r²SCAN+rVV10 gives Pb(PF6)F (space group P-1) a unit-cell volume (18 atoms) of 217.4 Å³.

PBEsol predicts that trigonal WMoAl₁₀ (space group P312, No. 149) has a unit-cell volume of 181.9 Å³, a number of formula units Z of 1 and a volume per atom of 15.16 Å³.

PBEsol predicts that trigonal LuCuS₂ (space group P3m1, No. 156) has a unit-cell volume of 75.11 Å³ and a number of atoms in the cell of 4.

PBE gives tetragonal LuInAl₂ (space group P4/mmm, No. 123) a unit-cell volume (4 atoms) of 81.28 Å³.

r2SCAN gives hexagonal Hf₂MnO₃ (space group P6̄2c, No. 190) a unit-cell volume of 145.1 Å³ and a number of formula units Z of 2.

r²SCAN+rVV10 predicts that monoclinic K₃Tb₂TmSe₆ (space group C2/m, No. 12) has a unit-cell volume (24 atoms) of 679.4 Å³.

rSCAN predicts that rhombohedral Ti₃Nb₂N₅ (space group R3̄m, No. 166) has a unit-cell volume (hexagonal axes) of 298.7 Å³, a number of formula units Z of 3 and a volume per atom of 9.956 Å³.

PBE predicts that rock-salt SrTe (space group Fm-3m) has a unit-cell volume (8 atoms) of 304.1 Å³.

r2SCAN gives hexagonal KAgF₂ (space group P6₃/mmc, No. 194) a unit-cell volume (8 atoms) of 131.2 Å³.

SevenNet-l3i5 (machine-learned potential) gives Li2Au3H6 (space group C2/m) a unit-cell volume (Z = 2) of 276.6 Å³ and a volume per atom of 12.57 Å³.

r²SCAN+U predicts that triclinic BaPu₂F₈ (space group P1̄, No. 2) has a unit-cell volume (11 atoms) of 161.9 Å³.

r²SCAN+rVV10 predicts that trigonal LaMg₃InAs₄ (space group P3m1, No. 156) has a unit-cell volume (9 atoms) of 233.5 Å³ and a volume per atom of 25.94 Å³.

r2SCAN predicts that tetragonal BaLaHf₂O₅ (space group P4/mmm, No. 123) has a unit-cell volume of 135.6 Å³ and a number of formula units Z of 1.

PBEsol predicts that CaPbTi2O6 (space group Pmm2) has a unit-cell volume of 126.7 Å³ and a number of formula units Z of 1.

r²SCAN+U+rVV10 predicts that MgMo2O4 (space group Fd-3m) has a unit-cell volume (56 atoms) of 671.4 Å³.

r2SCAN predicts that rhombohedral PdAgC₂ (space group R3̄m, No. 166) has a unit-cell volume (hexagonal axes) of 152.3 Å³ and a number of formula units Z of 3.

PBEsol gives MnSn2 (space group I4/mcm) a unit-cell volume of 225.3 Å³ and a number of atoms in the cell of 12.

r²SCAN+rVV10 predicts that wurtzite BeTe (space group P63mc) has a unit-cell volume of 89.60 Å³ and a number of atoms in the cell of 4.

r²SCAN+rVV10 gives monoclinic Y₆Bi₅Sb (space group C2/m, No. 12) a unit-cell volume of 741.1 Å³ and a number of formula units Z of 2.

PBEsol gives orthorhombic Au₄Si (space group C222₁, No. 20) a unit-cell volume of 357.1 Å³, a number of formula units Z of 4 and a volume per atom of 17.85 Å³.

r2SCAN gives rhombohedral ordered Hf₀.₅Ti₀.₅O₂ (space group R3̄m, No. 166) a unit-cell volume (hexagonal axes, 18 atoms) of 179.0 Å³.

PBE gives monoclinic Zr₄GeAsTe₄ (space group P2/m, No. 10) a unit-cell volume of 269.2 Å³, a number of formula units Z of 1 and a volume per atom of 26.92 Å³.

PBEsol predicts that rhombohedral CaZnAsH (space group R3̄m, No. 166) has a unit-cell volume (hexagonal axes, Z = 6) of 415.2 Å³.

r2SCAN predicts that CsSr2F5 (space group I4/mmm) has a unit-cell volume (Z = 2) of 317.8 Å³.

PBEsol gives tetragonal LuInH₄F₂ (space group I4/mmm, No. 139) a unit-cell volume (16 atoms) of 264.9 Å³.

SevenNet-l3i5 (machine-learned potential) gives rhombohedral BaZn₂Al (space group R3̄m, No. 166) a unit-cell volume (hexagonal axes, 12 atoms) of 312.1 Å³.

MACE-MPA-0 (machine-learned potential) predicts that orthorhombic Co₄RuWSi₄ (space group Cmmm, No. 65) has a unit-cell volume of 239.3 Å³ and a number of atoms in the cell of 20.

PBEsol gives orthorhombic CrMo₂Si (space group Ama2, No. 40) a unit-cell volume of 213.8 Å³ and a number of atoms in the cell of 16.

vdW-DF2 predicts that tetragonal PtPdAuGa (space group P4mm, No. 99) has a unit-cell volume of 70.37 Å³ and a number of formula units Z of 1.

PBE gives trigonal Ga₂AlAs₂Sb (space group P3m1, No. 156) a unit-cell volume (Z = 1) of 154.6 Å³ and a volume per atom of 25.77 Å³.

r2SCAN predicts that monoclinic Rb₂CuAuSe₂ (space group P2/m, No. 10) has a unit-cell volume of 185.8 Å³ and a number of atoms in the cell of 6.

r2SCAN predicts that orthorhombic LaAu₂Zn (space group Pnma, No. 62) has a unit-cell volume of 340.5 Å³, a number of atoms in the cell of 16 and a volume per atom of 21.28 Å³.